Calculated properties

| crystal | case | functional | remark | metastable E(+3/+2) - E_VBM [eV] | metastable E_CBM - E(+3/+2) [eV] |
|---|---|---|---|---|---|
| rutile TiO₂ | niobium-vacancy pair (NbTi–VO) | HSE | sensitive to the host's soft mode; Nb_Ti–v_O(+3) may not be converged | 3.17 | 0.22 |